Computed values

Q: What does PBEsol give for ThRh₂Pb [Fm3̄m]?
A: The formation enthalpy is -0.48 eV/atom.

Q: What does r²SCAN give for Ti₃Ru₃Ge₂P [P6̄2m]?
A: The formation enthalpy is -0.82 eV/atom.

Q: What does PBEsol give for NaLiCo₂O₄ [R3̄m] (2 + 2 superlattice)?
A: The formation enthalpy is -1.48 eV/atom.

Q: What does r2SCAN+rVV10 give for UMnSiN [P4/nmm]?
A: The formation enthalpy is -0.90 eV/atom.

Q: What does r²SCAN give for orthorhombic Naples yellow [Ima2]?
A: The formation enthalpy is -1.50 eV/atom.

Q: What does PBE give for KNi₂TeO₆ [P312]?
A: The formation enthalpy is -1.05 eV/atom.

Q: What does r2SCAN+rVV10 give for Sr₅Tl₄I₂ [I4/mmm]?
A: The formation enthalpy is -0.87 eV/atom.

Task: estimate the r2SCAN+U result for Fe₄VO₈ [C2/m].
Answer: formation enthalpy -1.78 eV/atom

Q: What does r²SCAN give for Na₂Au₈Zn₉ [R3̄m]?
A: The formation enthalpy is -0.23 eV/atom.

Q: What does SevenNet-l3i5 (machine-learned potential) give for KBiO3 [R-3c]?
A: The formation enthalpy is -1.09 eV/atom.

Q: What does r²SCAN give for BaRh3Pb2 [P6/mmm]?
A: The formation enthalpy is -0.28 eV/atom.

Task: estimate the r²SCAN result for TbRuAl₄Ge₂ [R3̄m].
Answer: formation enthalpy -0.54 eV/atom

Q: What does PBEsol give for Li₂CaSiO₄ (lithium calcium silicate) [Pc]?
A: The formation enthalpy is -2.70 eV/atom.

Task: estimate the r²SCAN result for Hg₂Nb₂O₆Se [C2].
Answer: formation enthalpy -1.94 eV/atom

Task: estimate the r2SCAN+rVV10 result for Cs₂BiAuF₆ [Fm3̄m].
Answer: formation enthalpy -2.31 eV/atom

Q: What does r²SCAN give for PdTlPb [Cmce]?
A: The formation enthalpy is -0.20 eV/atom.

Q: What does r2SCAN+rVV10 give for DyB3O6 [C2/c]?
A: The formation enthalpy is -2.98 eV/atom.

Q: What does r2SCAN+rVV10 give for SnBr₂F₂ [I4/mmm]?
A: The formation enthalpy is -1.72 eV/atom.

Task: estimate the r2SCAN+D4 result for N₂S₅O₅ [P1] (no spin).
Answer: formation enthalpy -0.24 eV/atom

Task: estimate the r²SCAN result for Mg₆AuPb₂ [P6̄2m].
Answer: formation enthalpy -0.27 eV/atom

Q: What does r2SCAN+rVV10 give for TiTaS₄ [P312]?
A: The formation enthalpy is -1.36 eV/atom.

Task: estimate the PBE result for Li5Sb [P6/mmm].
Answer: formation enthalpy -0.42 eV/atom

Q: What does PBE give for PtCdPb [F4̄3m] (remark: doubtful: it includes the strain energy of another functional's geometry)?
A: The formation enthalpy is -0.21 eV/atom.

Task: estimate the PBEsol result for HgZn₃S₄ [P3m1].
Answer: formation enthalpy -0.65 eV/atom